Calculated properties

## Cu$_9$SbAs$_2$S$_{12}$ in I$\bar{4}$2m, no. 121
HSE06+SOC results
undoped Seebeck coefficient (a, 300 K): -279 μV/K
undoped Seebeck coefficient (a, 600 K): -113 μV/K
undoped Seebeck coefficient (a, 900 K): -68 μV/K
undoped Seebeck coefficient (c, 300 K): 362 μV/K
undoped Seebeck coefficient (c, 600 K): 346 μV/K
undoped Seebeck coefficient (c, 900 K): 297 μV/K

## ZrCsPS$_5$ in P$\bar{1}$, no. 2
r2SCAN+rVV10 results
nearest neighbours (P–S): 1.97 Å
nearest neighbours (Zr–S): 2.45 Å
nearest neighbours (Cs–S): 3.49 Å

## VMn$_2$Se$_4$ in C2/m, no. 12
HSE results
theoretical band gap: 0.00 eV

## ordered In$_{0.4}$Al$_{0.6}$N in I$\bar{4}$m2, no. 119, neutral O interstitial defect (O$_{i}$), 50-atom cell, from the pure elements
r²SCAN results
formation energy: 0.46 eV

## W$_3$Ta$_5$ in P4/mmm, no. 123, -2.4% uniaxial strain along [001]
SCAN results
density of states within about 0.2 eV of the Fermi level: 0.850 states/eV per atom

## TiZr$_3$Sr$_4$O$_{12}$ in P4/mmm, no. 123, at 2 GPa
GGA-PBEsol results
volume: 13.4 Å³ per atom

## Y3Ni6Ga2 in Im-3m
r²SCAN results
superconducting gap: 0.047 meV
London penetration depth: 110 nm
coherence length: 690 nm
Sommerfeld coefficient with phonon enhancement: 22 mJ/(K² mol of formula units)
states of both spins at Fermi level: 0.60 per eV per atom
plasma energy: 2.2 eV

## CuAsTeSe in R3m, no. 160
r2SCAN+rVV10 results
nearest neighbours (Cu–Se): 2.42 Å
nearest neighbours (As–Te): 2.58 Å

## ZrInCuSe$_3$ in Cmcm, no. 63
r²SCAN results
highest phonon frequency: 244 cm-1
highest longitudinal phonon frequency at gamma: 244 cm-1
mean phonon frequency: 121 cm-1
Debye temperature of the mean phonon frequency: 233 K
widest phonon gap: 0 cm-1
zero point energy: 22.6 meV/atom

## As$_2$SO$_6$ in P2$_1$2$_1$2, no. 18, substitutional Se impurity at the As site (SeAs), in the growth that favours it most
r2SCAN+rVV10 with HSE06 band edges results
formation energy with Fermi level at valence band top (charge +1): -1.40 eV
formation energy with Fermi level at valence band top (charge 0): 1.14 eV
formation energy with Fermi level at valence band top (charge -1): 3.77 eV
formation energy with Fermi level at valence band top (charge -2): 7.91 eV
formation energy with Fermi level at valence band top (charge -3): 11.01 eV

## alpha-lead tin fluoride
r2SCAN+rVV10 results
net magnetic moment: 0.00 μB per atom

## BeP$_2$ (beryllium diphosphide) in C2/c, no. 15, substitutional C impurity at the P site (CP), site 8f at 0.17 0.06 0.92
r2SCAN with HSE06 band edges results
unpaired electrons (charge 0): 1
unpaired electrons (charge -1): 0.00

## Al$_4$CuIr$_5$ in P4/mmm, no. 123, on the lattice of Ni5CuAl4
HSEsol results
theoretical band gap: 0.00 eV

## CsCd2MnBr8 in P-1
HSE results
theoretical least direct gap: 0.99 eV

## R-3m RbDyO2(0001) on P63/mmc BN(0001)
r2SCAN+rVV10 with HSE06 band edges results
remark: 4f levels left out
valence offset (film less substrate): 4.51 eV
conduction offset (film less substrate): 4.03 eV

## Mn3Si in Pm-3n
HSE results
remark: doubtful
density of states within about 0.2 eV of the Fermi level: 0.398 states/eV per atom
shear modulus (Hill average): 62.87 GPa
Young's modulus (Hill average): 143.1 GPa
elastic constant C11: 189.2 GPa
elastic constant C12: 4.23 GPa
elastic constant C44: 48.34 GPa

## SnAl$_3$Ga$_2$Ba$_5$ in P$\bar{6}$m2, no. 187, neutral Sn-site vacancy (VSn), 44-atom cell
r2SCAN+SOC results
remark: doubtful
density of states within about 0.4 eV of the Fermi level: 0.344 states/eV per atom

## La2Pt7Al12 in P-6
RPBE results
remark: +2.90 eV on another face
adsorption energy of C by RPBE: 2.058 eV

## InAgCaF$_6$ in P4$_2$nm, no. 102
r²SCAN results
electronic permittivity: 2.29
ionic permittivity: 4.18
refractive index: 1.51
birefringence: 0.029
reflectance below the gap: 0.042
electronic polarisability: 10.2 Å³ per formula unit

## CoFe$_4$SiB$_2$ in I4/mcm, no. 140
r²SCAN results
bulk modulus: 208 GPa

## C14 WBe2 in P63/mmc
r²SCAN results
states at Fermi level with spin-orbit coupling: 0.27 per eV per atom
cohesive energy with spin-orbit coupling: 5.38 eV/atom

## AgBF4 in Pnma, (001) surface, ending in F over F and Ag
r²SCAN results
tensile surface stress averaged over directions: 0.7 N/m

## Al$_3$Ag$_2$NiZrSc$_2$ in Amm2, no. 38
r²SCAN results
width of hyperbolic range: 0.00 eV
mean interband ε2 from 800 to 2500 nm: 33

## Au$_4$GeBi$_2$ in P2$_1$/m, no. 11
r²SCAN results
states at the Fermi level: 0.36 per eV per atom